[r²SCAN+DMFT at 600 K with a fixed double counting] Fe14CoGa (Cmmm, No. 65): light transmittance τv (metal film, thickness 10 nm, DMFT) = 18 %, Eg from paramagnetic DMFT optics = 0.0 eV, ∫σ_DMFT(ω)dω/∫σ_band(ω)dω for ħω below 0.5 eV = 64 %, DMFT absorption coefficient at 5000 nm = 35.6 per μm, DMFT reflectance at 5000 nm = 87 %, solar absorptance αs of a planar surface (DMFT) = 31.1 %